DFT results

Compound & Symmetry & Case & Functional & VBM depth below vacuum [eV] \\
\hline
Ca2Ge & Pnma & (001) surface, ending in Ca over Ge, from the bulk band edges & hybrid DFT (HSE06) & 2.65 \\
GeP$_{4}$SnZn$_{2}$ & I$\bar{4}$ & (001) surface, terminated by half a layer of P, with ZnGe beneath, from the bulk band edges & hybrid DFT (HSE06) & 5.85 \\
β-O$_{2}$Te & Pbca & (001) surface, Te-terminated, with 2 O beneath, from the bulk band edges & hybrid DFT (HSE06) & 5.79 \\
C$_{20}$H$_{24}$N$_{2}$O$_{14}$Rb$_{2}$ & P$\bar{1}$ & (1$\bar{1}$1) surface, terminated by H (out of HO$_{2}$), with half a layer of H, HO, HO, 2 O (out of HO$_{2}$) and H beneath, from the bulk band edges & r2SCAN+rVV10 & 5.67 \\
monoclinic AlNbO$_{4}$ & - & (001) surface, terminated by 2 O, with Al beneath, from the bulk band edges & hybrid DFT (HSE06) & 8.32 \\